DFT results

Q: What does PBE0 give for Ge on Zr's site next to La on Zr's site in monoclinic ZrO2 (P21/c) (remark: the host may rearrange around Ge_Zr–La_Zr(+1))?
A: The pair binding energy for Ge(Zr) (q = +1) + La(Zr) (q = 0) ⇌ (Ge(Zr)-La(Zr)) (q = +1) (> 0 is attractive) is 0.70 eV.

Q: What does PBE0 give for the nitrogen–barium complex (NO–BaHf) in baddeleyite-type HfO2 (remark: Ba_Hf–N_O(+4) may not be converged; the host may rearrange around Ba_Hf–N_O(+4); the host may rearrange around Ba_Hf(0))?
A: The pair binding energy for Ba(Hf) (q = 0) + N(O) (q = +4) ⇌ (Ba(Hf)-N(O)) (q = +4) (> 0 is attractive) is 2.06 eV.

Q: What does HSE06 hybrid DFT give for B on Ga's site next to Mg on Ga's site in wurtzite GaN (P63mc)?
A: The pair binding energy for B(Ga) (q = 0) + Mg(Ga) (q = 0) ⇌ (B(Ga)-Mg(Ga)) (q = 0) (> 0 is attractive) is 0.57 eV and the pair binding energy for B(Ga) (q = 0) + Mg(Ga) (q = -1) ⇌ (B(Ga)-Mg(Ga)) (q = -1) (> 0 is attractive) is 0.11 eV.

Q: What does PBE0 give for Sr on Hf's site next to a vacancy of O in HfZrO4 (Pc) (an ordered alloy)?
A: The pair binding energy for Sr(Hf) (q = -2) + Va(O) (q = +2) ⇌ (Sr(Hf)-Va(O)) (q = 0) (> 0 is attractive) is 1.79 eV, the pair binding energy for Sr(Hf) (q = -2) + Va(O) (q = +1) ⇌ (Sr(Hf)-Va(O)) (q = -1) (> 0 is attractive) is 1.30 eV, the pair binding energy for Sr(Hf) (q = -2) + Va(O) (q = 0) ⇌ (Sr(Hf)-Va(O)) (q = -2) (> 0 is attractive) is 0.35 eV and the pair binding energy for Sr(Hf) (q = -2) + Va(O) (q = -2) ⇌ (Sr(Hf)-Va(O)) (q = -4) (> 0 is attractive) is -0.02 eV.

Q: What does r2SCAN meta-GGA give for the vacancy–nitrogen complex (VO–NO) in theta-Al2O3 (remark: a lower state of N_O–v_O(+2) may be missing)?
A: The pair binding energy for N(O) (q = 0) + Va(O) (q = +2) ⇌ (N(O)-Va(O)) (q = +2) (> 0 is attractive) is 0.14 eV.